First-principles data

crystal, symmetry, case, theory, result
Pd8CuTe2, Immm, -, r2SCAN, energy above the hull (EAH) 28 meV/atom; E_coh per atom 3.95 eV/atom; electronic density of states at the Fermi level N(E_F) 0.38 per eV per atom; unenhanced Sommerfeld coefficient γ 9.9 mJ/(mol K²); calculated density 10.72 g cm⁻³; heat of formation with spin-orbit effects included -0.193 eV/atom
La₃Ga₂Ge₃, I4cm, -, r2SCAN, energy above the hull (EAH) 26 meV/atom; E_coh per atom 4.49 eV/atom; electronic density of states at the Fermi level N(E_F) 0.48 per eV per atom; unenhanced Sommerfeld coefficient γ 8.96 mJ/(mol K²); calculated density 6.54 g cm⁻³
CeNiC₂, Amm2, -, r2SCAN, energy above the hull (EAH) 0.0 meV/atom; E_coh per atom 6.30 eV/atom; electronic density of states at the Fermi level N(E_F) 0.45 per eV per atom; unenhanced Sommerfeld coefficient γ 4.28 mJ/(mol K²); calculated density 7.02 g cm⁻³
Ca₂Pt₇CuP₃, I-4m2, -, r2SCAN, energy above the hull (EAH) 7 meV/atom; E_coh per atom 5.31 eV/atom; electronic density of states at the Fermi level N(E_F) 0.31 per eV per atom; unenhanced Sommerfeld coefficient γ 9.4 mJ/(mol K²); calculated density 12.35 g cm⁻³; heat of formation with spin-orbit effects included -0.821 eV/atom
HgCd2S3, I-4m2, -, PBEsol, lowest ω_opt(Γ) (< 0 if imaginary) 32.52 cm^-1; average linear thermal expansion coefficient at 300 K 3.630 10⁻⁶/K; macroscopic Grüneisen parameter at 300 K 0.432; C_P(T = 300 K) 139.68 J/(mol K); 298.15 K entropy 232.26 J/(mol K)
Ru₂O₅, C2/c, -, r2SCAN, energy above the hull (EAH) 0.0 meV/atom; E_coh per atom 4.86 eV/atom; electronic density of states at the Fermi level N(E_F) 0.05 per eV per atom; unenhanced Sommerfeld coefficient γ 0.91 mJ/(mol K²); calculated density 6.33 g cm⁻³
Sr₂RuGaN, P4/mmm, -, PBEsol+DMFT, Sommerfeld coefficient γ 5.250 mJ/(mol K²)
BiMn7O12, Im-3, -, r2SCAN, energy above the hull (EAH) 32 meV/atom; E_coh per atom 4.91 eV/atom; electronic density of states at the Fermi level N(E_F) 0.16 per eV per atom; unenhanced Sommerfeld coefficient γ 7.4 mJ/(mol K²); calculated density 6.33 g cm⁻³; heat of formation with spin-orbit effects included -1.938 eV/atom
MnPd₂Te₂, Ibam, -, r2SCAN, energy above the hull (EAH) 146 meV/atom; E_coh per atom 3.53 eV/atom; electronic density of states at the Fermi level N(E_F) 0.37 per eV per atom; unenhanced Sommerfeld coefficient γ 4.35 mJ/(mol K²); calculated density 8.38 g cm⁻³; heat of formation with spin-orbit effects included -0.320 eV/atom
Pd₂Tl₃, P-3m1, -, PBEsol+DMFT, Sommerfeld coefficient γ 3.355 mJ/(mol K²)
LaCu5Zn7, Imm2, -, r2SCAN, energy above the hull (EAH) 52 meV/atom; E_coh per atom 2.77 eV/atom; electronic density of states at the Fermi level N(E_F) 0.48 per eV per atom; unenhanced Sommerfeld coefficient γ 14.7 mJ/(mol K²); calculated density 7.98 g cm⁻³
MnCoB, Fmmm, -, r2SCAN, energy above the hull (EAH) 152 meV/atom; E_coh per atom 4.94 eV/atom; electronic density of states at the Fermi level N(E_F) 0.35 per eV per atom; unenhanced Sommerfeld coefficient γ 2.49 mJ/(mol K²); calculated density 7.58 g cm⁻³
CaYS2, P4/mmm, -, PBEsol, 298.15 K entropy 110.76 J/(mol K)
NiCo₅Te₁₂, C2/m, -, r2SCAN+rVV10, energy above the hull (EAH) 25 meV/atom; E_coh per atom 3.51 eV/atom; electronic density of states at the Fermi level N(E_F) 0.40 per eV per atom; unenhanced Sommerfeld coefficient γ 16.9 mJ/(mol K²); calculated density 7.53 g cm⁻³; heat of formation with spin-orbit effects included -0.177 eV/atom
PdCrS2, P63/mmc, -, r2SCAN, energy above the hull (EAH) 216 meV/atom; E_coh per atom 3.94 eV/atom; electronic density of states at the Fermi level N(E_F) 0.48 per eV per atom; unenhanced Sommerfeld coefficient γ 4.52 mJ/(mol K²); calculated density 5.66 g cm⁻³
Al₃NbMo₄, P4/mmm, -1.5% biaxial strain in the (100) plane, PBEsol+DMFT, Sommerfeld coefficient γ 11.776 mJ/(mol K²)